tetragonal TaP(001)/cubic CdTe(100) junction by r2SCAN+rVV10 => shortest distance across the interface 2.86 Å
BaAgSb (barium silver antimonide) in P6$_{3}$/mmc by SOGGA => ΔE$_{f}$ -0.77 eV/atom
AgAl3As2Te2 in P-4m2 by HSE06 hybrid DFT => theoretical band gap 1.53 eV
stannic sulfide in R$\bar{3}$m by r2SCAN meta-GGA => r2SCAN λ$_{ep}$ at 0.1 e⁻/atom doping 1.01, logarithmic moment ω$_{log}$ of the r2SCAN Eliashberg spectral function at a doping level of 0.1 e⁻/atom 17.3 meV, superconducting critical temperature T$_{c}$ at an electron doping of 0.1 per atom (anisotropic theory, r2SCAN) 14.7 K, superconducting critical temperature T$_{c}$ with 0.1 added electrons per atom in r2SCAN 14.8 K